With r2SCAN+rVV10, we obtain for monoclinic Y6Sb2Te3Se (C2/m) a unscreened plasma energy of free electrons of 3.00 eV, a least unscreened plasma energy over polarisations of 2.49 eV, a lowest plasmon of 15.70 eV, a sunlight absorbed by an opaque piece of 56 %, a daylight through a 10 nm film of 61 % and a width of hyperbolic range of 0.00 eV.
Calculations on orthorhombic GaSc2P (Cmcm) with optPBE-vdW yield a density of states within about 0.2 eV of the Fermi level of 0.568 states/eV per atom.
Calculations on Cm(HF)(BF4)2F (P21/m) with r²SCAN yield an electron density of states mass of 46 m_e, an effective density of conduction states at 300 K of 7.8e+21 per cm³, a distance to the next conduction band of its spin of 0.01 eV, a hole density of states mass of 42 m_e, an effective density of valence states at 300 K of 6.9e+21 per cm³ and a distance to the next valence band of its spin of 0.02 eV.
Calculations on NaTl(SO4)2 (C2/m) with HSE yield a calculated band gap of 3.79 eV.
With PBEsol+D3, we obtain for orthorhombic In2S3 (Imm2) a calculated band gap of 0.67 eV. As measured, In2S3 (β, I41/amd) has a band gap of 2.1 eV (indirect).
Calculations on monoclinic CuAc4O7 (C2/m) with r2SCAN+U yield an electrons per atom (filled shells, O 2p) of 4.7 and a band centre from the valence band top (filled shells, O 2p) of -1.73 eV.
Calculations on Zr4Co4Ge7 (I4/mmm) with r²SCAN yield an electrons per atom (filled shells, Zr 4d) of 3.2, a band centre from the Fermi level (filled shells, Zr 4d) of -2.52 eV, an electrons per atom (filled shells, Co 3d) of 8.0, a band centre from the Fermi level (filled shells, Co 3d) of -1.86 eV, an electrons per atom (filled shells, Ge 4s) of 1.4 and a band centre from the Fermi level (filled shells, Ge 4s) of -9.28 eV.
With r²SCAN, we obtain for monoclinic SnNaClF2 (P21/m) an electron density of states mass of 1.6 m_e, an effective density of conduction states at 300 K of 5.1e+19 per cm³, a distance to the next conduction band of 0.40 eV, a hole mass of 1.8 m_e, a hole density of states mass of 3.3 m_e and an effective density of valence states at 300 K of 1.5e+20 per cm³.